Computed values

CGe2Pb5 [I-42m]; r2SCAN meta-GGA; cell volume V 482.4 Å³; number of atoms in the cell 16